CuInSiSe4 (I-4) by r2SCAN => refractive indices for light polarised (across c) 2.756, refractive indices for light polarised (along c) 2.738
monoclinic Ag2In2TeS3 (No. 5) by r²SCAN and r²SCAN+rVV10 => refractive indices for light polarised (at θ = 63° from z and φ = 180° from x) 2.696, refractive indices for light polarised (along b) 2.716, refractive indices for light polarised (at θ = 27° from z and φ = 0° from x) 2.758
tetragonal BaSrCa2Sb2O (No. 107) by r2SCAN => refractive indices for light polarised (across c) 2.829, refractive indices for light polarised (along c) 2.649
trigonal Ba4LaTiNb3O15 (No. 156) by r2SCAN => refractive indices for light polarised (across c) 2.262, refractive indices for light polarised (along c) 2.116
Na6WP4 (P63mc) by r2SCAN => refractive indices for light polarised (across c) 2.341, refractive indices for light polarised (along c) 2.467
tetragonal aluminum thiophosphate (No. 112) by r²SCAN and r²SCAN+rVV10 => refractive indices for light polarised (across c) 2.047, refractive indices for light polarised (along c) 2.008